Computed values

compound & symmetry & functional & unit cell volume [Å³] & number of formula units Z \\
\hline
SrCaAgSb & F-43m & PET-OMAD-S (machine-learned potential) & 443.8 & 4 \\